DFT results

According to r2SCAN+rVV10, Y₂Zr₂Ir₄AlGa [C222] has a DOS near E_F (about ±0.4 eV) of 0.655 states/eV per atom.

At the r2SCAN level, the 193Ir Mössbauer spectrum of TlIr₂F₁₁ [Ibam] shows a chemical isomer shift of Ir relative to iridium metal of -0.56 mm/s.

At the PET-MAD-S 1.6 (machine-learned potential) level, neutral P(As) in Fr₂AsP₂ [Fmmm] (30-atom supercell, elemental reference states) shows a defect formation enthalpy ΔH_f of -0.28 eV.

According to r2SCAN+rVV10, rock-salt YN [Fm3̄m] has a compression modulus of 173 GPa.

At the r2SCAN+rVV10 level, Hf₂TeSe₃ [P3̄m1] shows an energy above the convex hull of 11 meV/atom, a cohesive energy of the solid of 5.39 eV per atom, a density of 7.43 g/cm^3 and a ΔH_f (incl. SOC) of -1.391 eV per atom.

According to HISS, the (001) surface plane of HgP₂ [P4₃2₁2] (4.9-Å-thick slab) has a surface ionization potential of 5.29 eV.

At the SCAN+rVV10 level, MgY2Sc [P4mm] shows a DOS near E_F (about ±0.2 eV) of 1.400 states/eV per atom and a mean carrier speed at the Fermi energy of 2.026 10⁵ m/s.

At the PBEsol level, BaCu₂HfS₄ [I222] (uniaxial ε_[100] = +2.4%, ε_⊥ = 0) shows a softest optical mode frequency at q = 0 (negative if unstable) of -25.72 cm^-1, a mean clamped-ion dielectric constant of 6.964 and a static refractive index n(0) averaged over directions of 2.639.

At the HSE06+SOC level, holes in CaAu₂SnS₄ [I222] shows a max. power factor/τ (T = 300 K) of 3.8 ×10¹⁰ W/(m K² s), a max. power factor/τ (T = 600 K) of 9.9 ×10¹⁰ W/(m K² s) and a max. power factor/τ (T = 900 K) of 17 ×10¹⁰ W/(m K² s).

According to r2SCAN, Cs₄Pu₃Si₄O₁₇ [C2/m] has a magnetic moment of 0.36 μB/atom.

At the r2SCAN+rVV10 level, amorphous In13Ge10Se61Te16 (remark: a learned potential made the glass) shows a density of 4.924 g/cm^3, a Young's modulus of 19.256 GPa, an average coordination number of 2.733, an average bond length d_avg of 2.560 angstrom and a ΔE_f of -0.207 eV per atom.

According to HSE06+SOC, electrons in beta-Ca₃Al₂N₄ has a max. power factor/τ (T = 300 K) of 5.2 ×10¹⁰ W/(m K² s), a max. power factor/τ (T = 600 K) of 14 ×10¹⁰ W/(m K² s) and a max. power factor/τ (T = 900 K) of 25 ×10¹⁰ W/(m K² s).

According to r2SCAN+SOC, Mg₂Au₃Sb [P3̄m1] has a formation energy from the elements of -0.34 eV per atom.

According to r2SCAN+rVV10, C₅H₁₀N₂O₇P₂ [P1̄] has an effective mass m_n* for electrons 6° away from [111] of 7.8 m₀, an effective mass m_n* for electrons 10° away from [11̄0] of 15 m₀ and an effective mass m_n* for electrons 18° away from [111̄] of 39 m₀.

According to HSE06, GeInF₅ [C2/c] (same cell size and shape as GeBiF₅) has a calculated E_g^dir of 4.564 eV.

According to r2SCAN with HSE06 band edges, Au(Si) in zinc-blende GeSi (remark: further charges may be stable) has an E_ZPL (hole capture, initial charge -1) of 0.62 eV, a relaxation energy for hole capture in charge state -1 of 0.15 eV, a mean phonon energy E_ph for capture of a hole by the -1 charge state of 29 meV, a lower bound to the Huang-Rhys S factor for hole capture at a centre in charge state -1 of 5.3, a classical barrier height E_b for nonradiative h⁺ capture at q = -1 of 0.35 eV and an emission peak energy for radiative hole capture in charge state -1 of 0.46 eV.

At the HSE06+SOC level, In0.25Al0.75As/In0.5625Ga0.4375As0.8125Sb0.1875 on InP(001) shows a CBO (In₀.₅₆₂₅Ga₀.₄₃₇₅As₀.₈₁₂₅Sb₀.₁₈₇₅ − In₀.₂₅Al₀.₇₅As) of -0.774 eV, a VBO (In₀.₂₅Al₀.₇₅As − In₀.₅₆₂₅Ga₀.₄₃₇₅As₀.₈₁₂₅Sb₀.₁₈₇₅) of -0.572 eV, a calculated E_g(In₀.₂₅Al₀.₇₅As) of 1.753 eV and a calculated E_g(In₀.₅₆₂₅Ga₀.₄₃₇₅As₀.₈₁₂₅Sb₀.₁₈₇₅) of 0.407 eV.

According to r2SCAN, monoclinic CaC₂-III has a Fröhlich coupling constant α for electrons of 1.98, a conduction-band polaron binding energy of 102 meV, a m*_pol (electron) of 0.79 m₀, a Fröhlich α (holes) of 5.02, a hole polaron binding energy of 273 meV and a mean longitudinal optical phonon energy of 50 meV.

At the HSE06 level, RbBaNbS₄ [P2₁/m] shows a calculated E_g^dir of 3.18 eV and a calculated E_g^SOC of 3.17 eV.

At the r2SCAN level, the 121Sb Mössbauer spectrum of Ca2La3Sb3O14 [R-3m] shows a Sb Mössbauer isomer shift with respect to InSb of 7.94 mm/s, a Sb Mössbauer quadrupole coupling constant e²qQ of 6.54 mm/s, an electric field gradient V_zz at Sb of -14.9 ×10²¹ V/m² and an asymmetry parameter η of the Sb EFG tensor of 0.08.

According to HSE06, SrBi₂O₄ [C2/m] has a calculated electronic band gap of 3.71 eV.

According to r2SCAN, Ta₇Si [C2/m] has a density of 15.43 g/cm^3, an energy relative to the most stable decomposition products of 23 meV/atom and a cohesive energy of the solid of 7.77 eV per atom.

At the r2SCAN level, Pt₂PdSb [P4/mmm] shows a ħω_p (intraband, unscreened) of 4.44 eV, a lowest principal unscreened plasma frequency of 3.97 eV, a lowest plasmon frequency of 13.87 eV, a percentage of solar radiation absorbed by an opaque slab of 45 %, a daylight transmission at 10 nm thickness of 10 % and a spectral width of the indefinite-permittivity range of 0.00 eV.

According to r2SCAN+rVV10, TiF₄ [P1̄] (remark: without LO-TO splitting) has a highest-frequency Γ mode without LO–TO splitting of 785 cm^-1.